| Crystal | Symmetry | Functional | Result |
|---|---|---|---|
| monoclinic Sr$_{2}$SnO(PO$_{4}$)$_{2}$ | C2/c, monoclinic | r²SCAN | mean on site force constant (Sr) 100 N/m; mean on site force constant (Sn) 448 N/m; mean on site force constant (P) 1003 N/m; mean on site force constant (O) 321 N/m |
| YPt2B | P6222 | r²SCAN | mean on site force constant (Y) 122 N/m; mean on site force constant (Pt) 172 N/m; mean on site force constant (B) 201 N/m |
| triclinic NiV(BO$_{3}$)$_{2}$ | P$\bar{1}$, triclinic | r2SCAN+U | mean on site force constant (Ni) 183 N/m; mean on site force constant (V) 381 N/m; mean on site force constant (B) 583 N/m; mean on site force constant (O) 341 N/m |
| bixbyite In$_{2}$O$_{3}$ | - | r²SCAN | mean on site force constant (In) 260 N/m; mean on site force constant (O) 187 N/m |
| hexagonal AsF$_{5}$ | P6$_{3}$/mmc, hexagonal | r2SCAN+rVV10 | mean on site force constant (As) 905 N/m; mean on site force constant (F) 214 N/m |
| tetragonal Mg$_{2}$B$_{24}$C | P$\bar{4}$n2, tetragonal | r²SCAN | mean on site force constant (Mg) 192 N/m; mean on site force constant (B) 355 N/m; mean on site force constant (C) 392 N/m |
| ZrTaVO6 | P42nm | r2SCAN+U | mean on site force constant (Zr) 310 N/m; mean on site force constant (Ta) 424 N/m; mean on site force constant (V) 277 N/m; mean on site force constant (O) 208 N/m |
| monoclinic SrP$_{2}$S$_{6}$ | C2/c, monoclinic | r2SCAN+rVV10 | mean on site force constant (Sr) 53 N/m; mean on site force constant (P) 363 N/m; mean on site force constant (S) 153 N/m |
| trigonal ZnMnIrO$_{6}$ | P$\bar{3}$1c, trigonal | r2SCAN+U | mean on site force constant (Zn) 92 N/m; mean on site force constant (Mn) 417 N/m; mean on site force constant (Ir) 728 N/m; mean on site force constant (O) 238 N/m |
| hexagonal Sc$_{2}$(SeO$_{3}$)$_{3}$ | P6$_{3}$/m, hexagonal | r²SCAN | mean on site force constant (Sc) 255 N/m; mean on site force constant (Se) 573 N/m; mean on site force constant (O) 235 N/m |
| trigonal InSiTe$_{3}$ | P$\bar{3}$1m, trigonal | r2SCAN+rVV10 | mean on site force constant (In) 70 N/m; mean on site force constant (Si) 207 N/m; mean on site force constant (Te) 97 N/m |
| triclinic Sr6YMn(BO3)6 | P-1 | r2SCAN+U | mean on site force constant (Sr) 115 N/m; mean on site force constant (Y) 237 N/m; mean on site force constant (Mn) 320 N/m; mean on site force constant (B) 614 N/m; mean on site force constant (O) 299 N/m |
| rhombohedral Fe$_{3}$Co$_{3}$Si$_{2}$ | R3m, rhombohedral | r²SCAN | mean on site force constant (Fe) 219 N/m; mean on site force constant (Co) 199 N/m; mean on site force constant (Si) 170 N/m |
| tetragonal GdTiGe | I4/mmm, tetragonal | r²SCAN | mean on site force constant (Gd) 110 N/m; mean on site force constant (Ti) 114 N/m; mean on site force constant (Ge) 118 N/m |
| vacancy-ordered double perovskite Cs$_{2}$TeI$_{6}$ | - | r2SCAN+rVV10 | mean on site force constant (Cs) 14 N/m; mean on site force constant (Te) 137 N/m; mean on site force constant (I) 41 N/m |
| Ba2AlSbSe5 | Cmc21 | r2SCAN+rVV10 | mean on site force constant (Ba) 70 N/m; mean on site force constant (Al) 150 N/m; mean on site force constant (Sb) 95 N/m; mean on site force constant (Se) 86 N/m |
| Sr2MnN3 | P-1 | r²SCAN | mean on site force constant (Sr) 103 N/m; mean on site force constant (Mn) 528 N/m; mean on site force constant (N) 207 N/m |
| rhombohedral Ba$_{4}$Mn$_{3}$HfO$_{12}$ | R$\bar{3}$m, rhombohedral | r2SCAN+U | mean on site force constant (Ba) 101 N/m; mean on site force constant (Mn) 455 N/m; mean on site force constant (Hf) 353 N/m; mean on site force constant (O) 187 N/m |
| Ca2FeNbO6 | P21/c | r2SCAN+U | mean on site force constant (Ca) 120 N/m; mean on site force constant (Fe) 230 N/m; mean on site force constant (Nb) 456 N/m; mean on site force constant (O) 185 N/m |
| monoclinic Lu(CH$_{3}$ON)$_{2}$(HCO$_{2}$)$_{3}$ | C2, monoclinic | r²SCAN | mean on site force constant (N) 903 N/m; mean on site force constant (H) 240 N/m; mean on site force constant (Lu) 233 N/m; mean on site force constant (C) 943 N/m; mean on site force constant (O) 431 N/m |
| rhombohedral MgPtF$_{6}$ | R$\bar{3}$, rhombohedral | r²SCAN | mean on site force constant (Mg) 172 N/m; mean on site force constant (Pt) 864 N/m; mean on site force constant (F) 171 N/m |
| rhombohedral CaIn$_{2}$As$_{2}$ | R$\bar{3}$m, rhombohedral | r2SCAN+rVV10 | mean on site force constant (Ca) 64 N/m; mean on site force constant (In) 112 N/m; mean on site force constant (As) 116 N/m |
| cubic MgHfIrAl | F$\bar{4}$3m, cubic | r²SCAN | mean on site force constant (Mg) 131 N/m; mean on site force constant (Hf) 252 N/m; mean on site force constant (Ir) 163 N/m; mean on site force constant (Al) 126 N/m |
| triclinic C$_{5}$H$_{6}$O$_{4}$ | P$\bar{1}$, triclinic | r2SCAN+rVV10 | mean on site force constant (C) 838 N/m; mean on site force constant (H) 220 N/m; mean on site force constant (O) 498 N/m |